{"compound": "SrNi6Zn6", "space_group": "Immm", "method": "r2SCAN", "volume of the conventional unit cell [Å³]": 352.8, "number of atoms in the cell": 26}
{"compound": "Na2NiPd2Se4", "space_group": "Fmmm, #69", "method": "PBE0", "volume of the conventional unit cell [Å³]": 816.8, "number of formula units Z": 4, "volume per atom [Å³]": 22.69}
{"compound": "AsKLiRb", "space_group": "R3m, #160", "method": "r2SCAN+rVV10", "volume of the conventional unit cell (hexagonal axes) [Å³]": 379.4, "number of formula units Z": 3}
{"compound": "post-perovskite CaO3Pt", "method": "PBEsol", "volume of the conventional unit cell (20 atoms) [Å³]": 225.6}
{"compound": "In6N2O3", "space_group": "C2/m, #12", "method": "PBEsol", "volume of the conventional unit cell (Z = 2) [Å³]": 331.0}
{"compound": "Mg4SeTe3", "space_group": "Cmmm", "method": "LDA", "volume of the conventional unit cell [Å³]": 378.8, "number of formula units Z": 2}
{"compound": "NaLi2Bi", "space_group": "R3m", "method": "LDA", "volume of the conventional unit cell (hexagonal axes, 12 atoms) [Å³]": 288.8, "volume per atom [Å³]": 24.07}
{"compound": "As4BaCd4Sr", "space_group": "C2/m, #12", "method": "PBE", "volume of the conventional unit cell [Å³]": 547.4, "number of formula units Z": 2}
{"compound": "Ga12Mg3Sn", "space_group": "P4/mmm, #123", "method": "r2SCAN", "volume of the conventional unit cell [Å³]": 296.5, "number of atoms in the cell": 16}
{"compound": "HfZn", "space_group": "Pm-3m, #221", "method": "r2SCAN", "volume of the conventional unit cell (Z = 1) [Å³]": 35.26, "volume per atom [Å³]": 17.63}
{"compound": "Cd3O6Sn2Zn", "space_group": "P4mm, #99", "method": "rVV10", "volume of the conventional unit cell (12 atoms) [Å³]": 198.7}
{"compound": "CdSSeSn", "space_group": "R-3m, #166", "method": "PET-MAD-S 1.6 (machine-learned potential)", "volume of the conventional unit cell (hexagonal axes, 24 atoms) [Å³]": 568.7}
{"compound": "PtV2S6", "space_group": "C2/m", "method": "rVV10", "volume of the conventional unit cell (18 atoms) [Å³]": 326.9}
{"compound": "La5Pb2Sb", "space_group": "Pbam, #55", "method": "r2SCAN+rVV10", "volume of the conventional unit cell (Z = 2) [Å³]": 556.0}
{"compound": "In2Pu", "space_group": "P6/mmm, #191", "method": "PBEsol", "remark": "not the ground state", "volume of the conventional unit cell (3 atoms) [Å³]": 72.45}
{"compound": "Cu3Au-type Pt3V", "method": "PET-OMat-S (machine-learned potential)", "volume of the conventional unit cell [Å³]": 60.10, "number of formula units Z": 1}
{"compound": "CuPtPS2", "space_group": "Cmc21", "method": "r2SCAN+rVV10", "volume of the conventional unit cell [Å³]": 328.4, "number of formula units Z": 4}
{"compound": "BNi4Pb", "space_group": "P4/mmm, #123", "method": "PET-OMat-S (machine-learned potential)", "volume of the conventional unit cell [Å³]": 78.68, "number of atoms in the cell": 6}
{"compound": "AuCu3-type Pd3Y", "method": "PBEsol", "volume of the conventional unit cell (Z = 1) [Å³]": 66.75}
{"compound": "HfMoSn2Se8", "space_group": "C2/m", "method": "rev-vdW-DF2", "volume of the conventional unit cell [Å³]": 593.5, "number of atoms in the cell": 24, "volume per atom [Å³]": 24.73}
{"compound": "P4S5", "space_group": "P2_1/m, #11", "method": "r2SCAN+rVV10", "volume of the conventional unit cell [Å³]": 413.5, "number of atoms in the cell": 18}
{"compound": "As2Cs3Na2Rb", "space_group": "P3m1, #156", "method": "HSE06", "volume of the conventional unit cell [Å³]": 327.1, "number of formula units Z": 1}
{"compound": "ZrTiMn4", "space_group": "F-43m", "method": "PET-OMat-S (machine-learned potential)", "volume of the conventional unit cell (24 atoms) [Å³]": 324.6, "volume per atom [Å³]": 13.52}
{"compound": "N3NbTi2", "space_group": "P-3m1, #164", "method": "SevenNet-l3i5 (machine-learned potential)", "volume of the conventional unit cell (6 atoms) [Å³]": 60.45, "volume per atom [Å³]": 10.07}